Calculated properties

- LiNiIrO₄ [Imma, No. 74]: r2SCAN+U energy of formation -1.32 eV/atom